{"formula": "CuAuAl₂S₄", "sg": "I-42m", "xc": "r²SCAN", "unit cell volume (Z = 2) [Å³]": 312.5}